Simulation summary

trigonal Br6CsMnY (space group P312) by HSE06 hybrid DFT => cell volume V (Z = 1) 363.8 Å³, volume per atom 40.42 Å³
In2GaSb3 (space group P3m1) by r2SCAN meta-GGA => cell volume V (Z = 2) 397.7 Å³, volume per atom 33.14 Å³
monoclinic lanthanum orthotantalate by r2SCAN meta-GGA => cell volume V (Z = 4) 327.8 Å³
tetragonal AcCuOTe (space group P4/nmm) by GGA-PBEsol => cell volume V 167.2 Å³, number of formula units Z 2
tetragonal MgP (space group I4/mmm) by PET-OMat-S+D3(BJ) (machine-learned potential) => cell volume V (8 atoms) 189.4 Å³
K2NiF4-type calcium orthosilicate by LAK => cell volume V 150.2 Å³, number of atoms in the cell 14
tetragonal AuCuPt4 (space group P4/mmm) by r2SCAN+rVV10 => cell volume V (6 atoms) 88.99 Å³
rhombohedral Br8K6Pb (space group R-3) by r2SCAN+rVV10 => cell volume V (hexagonal axes, 45 atoms) 1557 Å³
L12 CrPd3 by PET-OMat-S (machine-learned potential) => cell volume V (Z = 1) 59.26 Å³
monoclinic CuNb4Se6Te2 (space group C2/m) by r2SCAN+rVV10 => cell volume V 573.3 Å³, number of formula units Z 2
monoclinic GeP8Si4Sn (space group Pm) by PET-OMAD-S (machine-learned potential) => cell volume V 293.1 Å³, number of formula units Z 1
hexagonal C2InNb4S (space group P-6m2) by SevenNet-l3i5 (machine-learned potential) => cell volume V 119.9 Å³, number of formula units Z 1, volume per atom 14.99 Å³